Calculated properties

According to r2SCAN+rVV10, SrSb2SeF (I4/mmm) has a crystallographic density D_x of 5.67 g/cm³, a cohesive energy per atom of 3.99 eV per atom and a density of states at the Fermi level of 0.104 per eV per atom. According to r²SCAN, Rh2LiP2 (I4/mmm) has a crystallographic density D_x of 6.24 g/cm³, an energy above the lowest-energy combination of other phases of 30 meV per atom, a cohesive energy per atom of 4.66 eV per atom and a density of states at the Fermi level of 0.56 per eV per atom. According to r²SCAN, Mg4CaBaSb4 (P-3m1) has a crystallographic density D_x of 4.15 g/cm³, an energy above the lowest-energy combination of other phases of 3 meV per atom and a cohesive energy per atom of 3.04 eV per atom. At the GGA-PBE level, NiMnAs (Pnma) shows a crystallographic density D_x of 7.82 g/cm³, a cohesive energy per atom of 4.12 eV per atom and a density of states at the Fermi level of 0.59 per eV per atom. According to r²SCAN, TiTaN3 (Cmcm) has a crystallographic density D_x of 9.09 g/cm³, a cohesive energy per atom of 6.77 eV per atom and a density of states at the Fermi level of 0.08 per eV per atom. At the r²SCAN level, BeSi2As2 (I41/amd) shows a crystallographic density D_x of 3.72 g/cm³, an energy above the lowest-energy combination of other phases of 20 meV per atom and a cohesive energy per atom of 3.99 eV per atom. According to r²SCAN, Ir2WLi (R3m) has a crystallographic density D_x of 16.47 g/cm³, a cohesive energy per atom of 6.12 eV per atom and a density of states at the Fermi level of 0.48 per eV per atom. According to GGA-PBE, Mn3GaN (R-3m) has a crystallographic density D_x of 7.51 g/cm³, an energy above the lowest-energy combination of other phases of -75 meV per atom, a cohesive energy per atom of 4.21 eV per atom and a density of states at the Fermi level of 0.65 per eV per atom. According to GGA-PBE, Tc2BeB (Amm2) has a crystallographic density D_x of 8.69 g/cm³, an energy above the lowest-energy combination of other phases of 48 meV per atom, a cohesive energy per atom of 6.27 eV per atom and a density of states at the Fermi level of 0.57 per eV per atom. At the r²SCAN level, CaC2-II (C2/c) shows a crystallographic density D_x of 2.21 g/cm³, an energy above the lowest-energy combination of other phases of -28 meV per atom and a cohesive energy per atom of 5.91 eV per atom. As measured, it has a density of 2.17 g/cm³ (II, X-ray density). At the r²SCAN level, PtPdF6 (R-3) shows a crystallographic density D_x of 6.59 g/cm³, an energy above the lowest-energy combination of other phases of -95 meV per atom and a cohesive energy per atom of 3.41 eV per atom. According to r²SCAN, PbCu2F6 (C2) has a crystallographic density D_x of 5.86 g/cm³, an energy above the lowest-energy combination of other phases of 42 meV per atom and a cohesive energy per atom of 3.80 eV per atom. According to GGA-PBE, PuNi3-type Ir3Y has a crystallographic density D_x of 15.49 g/cm³, an energy above the lowest-energy combination of other phases of 20 meV per atom, a cohesive energy per atom of 7.13 eV per atom and a density of states at the Fermi level of 1.05 per eV per atom. At the r²SCAN level, TaCuO3 (C2/m) shows a crystallographic density D_x of 6.69 g/cm³, an energy above the lowest-energy combination of other phases of 45 meV per atom and a cohesive energy per atom of 6.35 eV per atom. According to r²SCAN, ZnSr2As2 (Pmmn) has a crystallographic density D_x of 4.78 g/cm³, an energy above the lowest-energy combination of other phases of -61 meV per atom and a cohesive energy per atom of 3.31 eV per atom. According to GGA-PBEsol, spinel Mg2GeO4 (biaxially strained by +0.75% in the (001) plane) has a crystallographic density D_x of 4.328 g/cm³, an average nearest-neighbor distance of 1.869 Å, a shortest Mg–neighbor distance in the first coordination shell of 2.059 Å, a longest Mg–neighbour distance in the first coordination sphere of 2.078 Å and a lattice strain perpendicular to the (001) planes of -0.619 %. In experiments on unstrained Mg2GeO4 (spinel, Fd-3m), the density is 4.38 g/cm³. At the r2SCAN+U level, CrMoO4 (I41md) shows a crystallographic density D_x of 5.53 g/cm³ and an energy above the lowest-energy combination of other phases of -22 meV per atom. At the r²SCAN level, Mn2NaSbTe (I41md) shows a crystallographic density D_x of 4.60 g/cm³, an energy above the lowest-energy combination of other phases of 18 meV per atom and a cohesive energy per atom of 3.03 eV per atom. According to r²SCAN, HfZnN2 (Pna21) has a crystallographic density D_x of 8.44 g/cm³, an energy above the lowest-energy combination of other phases of 56 meV per atom and a cohesive energy per atom of 5.47 eV per atom. According to r2SCAN+rVV10, HgIBr (P213) has a crystallographic density D_x of 5.93 g/cm³, an energy above the lowest-energy combination of other phases of 55 meV per atom and a cohesive energy per atom of 1.61 eV per atom. According to r2SCAN+U, MgCdCr4O8 (F-43m) has a crystallographic density D_x of 5.13 g/cm³ and an energy above the lowest-energy combination of other phases of 12 meV per atom. At the r²SCAN level, Zn2PdNi (P4/mmm) shows a crystallographic density D_x of 9.57 g/cm³, an energy above the lowest-energy combination of other phases of 37 meV per atom, a cohesive energy per atom of 3.31 eV per atom and a density of states at the Fermi level of 0.27 per eV per atom. According to r²SCAN, TaTiH4 (P3m1) has a crystallographic density D_x of 8.53 g/cm³, an energy above the lowest-energy combination of other phases of 61 meV per atom, a cohesive energy per atom of 3.95 eV per atom and a density of states at the Fermi level of 0.29 per eV per atom. According to r²SCAN, Ta2BaO6 (P4/mmm) has a crystallographic density D_x of 7.77 g/cm³, an energy above the lowest-energy combination of other phases of 56 meV per atom and a cohesive energy per atom of 7.12 eV per atom. Measurements on Ta2BaO6 (hexagonal, P6/mmm) find a density of 7.65 g/cm³ (experimental density). According to r2SCAN+rVV10, SnPO3F (P21/c) has a crystallographic density D_x of 4.14 g/cm³, an energy above the lowest-energy combination of other phases of -26 meV per atom and a cohesive energy per atom of 5.02 eV per atom. According to r²SCAN, PdAgF3 (I4/mcm) has a crystallographic density D_x of 6.41 g/cm³, an energy above the lowest-energy combination of other phases of 19 meV per atom and a cohesive energy per atom of 3.23 eV per atom. At the r2SCAN+rVV10 level, K2Si3Cl14 (Pm) shows a crystallographic density D_x of 1.88 g/cm³, an energy above the lowest-energy combination of other phases of 48 meV per atom and a cohesive energy per atom of 3.44 eV per atom. At the vdW-DF-cx level, MgCl2O8 (P-3) shows a crystallographic density D_x of 2.45 g/cm³ and an energy above the lowest-energy combination of other phases of 109 meV per atom. In experiments on MgCl2O8 (P21/c), the density is 2.6 g/cm³ (anhydrous). At the GGA-PBEsol level, Cu (Fm-3m) shows a crystallographic density D_x of 9.320 g/cm³, an average nearest-neighbor distance of 2.520 Å, a unit-cell edge length a of 3.564 Å and a mean bond length between the Cu site and its 12 nearest neighbours of 2.520 Å. Measurements on Cu (Fm-3m) find a density of 8.92 g/cm³ (annealed) and a = 3.62 Å (fcc). At the r²SCAN level, NaLaPd2 (Fm-3m) shows a crystallographic density D_x of 7.08 g/cm³, an energy above the lowest-energy combination of other phases of 186 meV per atom, a cohesive energy per atom of 3.76 eV per atom and a density of states at the Fermi level of 0.35 per eV per atom. At the r2SCAN+U level, V4LiO8 (Cc) shows a crystallographic density D_x of 4.61 g/cm³ and an energy above the lowest-energy combination of other phases of 67 meV per atom. According to r²SCAN, Sr2BaCl6 (I4/mmm) has a crystallographic density D_x of 3.23 g/cm³, an energy above the lowest-energy combination of other phases of 7 meV per atom and a cohesive energy per atom of 4.37 eV per atom.